Ag4GeO4 [P42/n] by strained cells' levels (r2SCAN, without spin-orbit coupling) -> deformation potential constant for holes 3.7 eV
CaBi2Te4 [R-3m] by strained cells' levels (r2SCAN, without spin-orbit coupling) -> deformation potential constant for holes 4.4 eV
GaTlTe$_2$ [I4/mcm] by strained cells' levels (r2SCAN, without spin-orbit coupling) -> deformation potential constant for holes 3.2 eV
As$_2$Te$_3$ [Pnn2], temperature: 300, bands: hse06, carriers: holes, doping: 19 by strained cells' levels (r2SCAN, without spin-orbit coupling) -> deformation potential constant for holes 2.2 eV
CdTe$_3$ [Cc], temperature: 600, bands: hse06, carriers: holes, doping: 19 by strained cells' levels (r2SCAN, without spin-orbit coupling) -> deformation potential constant for holes 1.3 eV
Se8S [C2] by strained cells' levels (r2SCAN, without spin-orbit coupling) -> deformation potential constant for holes 1.5 eV